Computed values

Formula & Space group & Theory & Result \\
\hline
SrCaHfRuO6 & I-4 & PBE+rVV10L & cell volume 252.9 Å³; number of atoms in the cell 20; volume per atom 12.65 Å³ \\
Ni2CuAg5 & P2/m & DFT (PBEsol) & cell volume (8 atoms) 115.8 Å³; volume per atom 14.47 Å³ \\
NiCr(PO4)2 & P1 & r2SCAN+U & cell volume 415.1 Å³; number of formula units Z 3; volume per atom 11.53 Å³ \\
Tl3Rb6AsP2 & C2 & MACE-MPA-0+D3(BJ) (machine-learned potential) & cell volume 881.3 Å³; number of formula units Z 2; volume per atom 36.72 Å³ \\
Fe7O20P4 & P-1 & r2SCAN+U & cell volume (31 atoms) 352.8 Å³ \\
CoCuO2 & Pca21 & r2SCAN+U & cell volume (Z = 4) 221.0 Å³ \\
Sn4CuLa2 & Amm2 & DFT (r2SCAN) & cell volume 376.5 Å³; number of atoms in the cell 14 \\
Sc5Sb3S & P63/mcm & DFT (PBEsol) & cell volume (18 atoms) 370.3 Å³ \\
CuBe2BS4 & Pc & hybrid DFT (HSE06) & cell volume (16 atoms) 229.0 Å³ \\
CaLaAgGa & F-43m & PET-OMat-S (machine-learned potential) & cell volume (16 atoms) 423.4 Å³; volume per atom 26.46 Å³ \\
FeCa2LiN2 & P42/mcm & DFT (r2SCAN) & cell volume (Z = 2) 185.9 Å³; volume per atom 15.49 Å³ \\
V4CN3 & Pm-3m & DFT (PBEsol) & cell volume 68.20 Å³; number of atoms in the cell 8; volume per atom 8.525 Å³ \\
Mg3AsCl3 & Pm & PET-OMAD-S (machine-learned potential) & cell volume 198.6 Å³; number of atoms in the cell 7 \\
W3MoC4 & Fmm2 & DFT (r2SCAN) & cell volume 332.8 Å³; number of formula units Z 4; volume per atom 10.40 Å³ \\
BiSc2SbSe2 & P4mm & DFT (r2SCAN) & cell volume 150.4 Å³; number of formula units Z 1 \\
orthorhombic magnesium silicon nitride & - & DFT (PBE) & cell volume 174.4 Å³; number of formula units Z 4 \\
AlGaPt2Sr2 & Ibam & DFT (r2SCAN) & cell volume (24 atoms) 560.2 Å³; volume per atom 23.34 Å³ \\
bis(methylammonium) hexafluorosilicate & C2/c & rVV10 & cell volume (92 atoms) 854.0 Å³ \\
TaLi5O5 & C2/m & DFT (r2SCAN) & cell volume (Z = 2) 213.2 Å³ \\
V2SrO4 & Cmcm & DFT (r2SCAN) & cell volume 314.1 Å³; number of atoms in the cell 28; volume per atom 11.22 Å³ \\
ZnCdMg2Te4 & I-42m & hybrid DFT (HSE06) & cell volume 1051 Å³; number of atoms in the cell 32 \\
Cu2NbHf2Sc & P4/mmm & DFT (r2SCAN) & cell volume (Z = 1) 108.0 Å³ \\
Al2CaBa2Si2 & Immm & DFT (PBE) & cell volume 408.1 Å³; number of formula units Z 2; volume per atom 29.15 Å³ \\
MnCuLa2O5 & P-6m2 & r2SCAN+U & cell volume (Z = 1) 144.1 Å³; volume per atom 16.01 Å³ \\